- CrCo5, (100) film, about 7 Å thick ({110} on the underlying cubic axes), with Mn for the outermost Co: PBEsol+DMFT long-time d-shell moment in the paramagnet (maximum over sites) 3.408 μB, largest instantaneous d-shell magnetic moment 3.600 μB
- Co₂Ni in C2/m: PBEsol+DMFT long-time d-shell moment in the paramagnet (maximum over sites) 1.032 μB, largest instantaneous d-shell magnetic moment 1.679 μB, quasiparticle mass enhancement 2.553
- YTi₃B₈ in P6/mmm: PBEsol+DMFT long-time d-shell moment in the paramagnet (maximum over sites) 0.040 μB, largest instantaneous d-shell magnetic moment 1.541 μB, quasiparticle mass enhancement 1.084
- TiNb2C in P63/mmc, (10-10) surface, 8.0 Å film: PBEsol+DMFT long-time d-shell moment in the paramagnet (maximum over sites) 1.243 μB, largest instantaneous d-shell magnetic moment 1.984 μB, quasiparticle mass enhancement 1.649
- NbPt2SSe5 in P3m1: PBEsol+DMFT long-time d-shell moment in the paramagnet (maximum over sites) 0.240 μB, largest instantaneous d-shell magnetic moment 1.719 μB, quasiparticle mass enhancement 1.161
- MnP-type RuP, under 8 GPa: PBEsol+DMFT long-time d-shell moment in the paramagnet (maximum over sites) 0.149 μB, largest instantaneous d-shell magnetic moment 1.447 μB, quasiparticle mass enhancement 1.210
- Heusler MnCo₂Sn, +3% [110] uniaxial strain: PBEsol+DMFT long-time d-shell moment in the paramagnet (maximum over sites) 3.525 μB, largest instantaneous d-shell magnetic moment 3.679 μB
- Ru₂Ga₂Ge in P3̄m1: PBEsol+DMFT long-time d-shell moment in the paramagnet (maximum over sites) 0.059 μB, largest instantaneous d-shell magnetic moment 1.467 μB, quasiparticle mass enhancement 1.129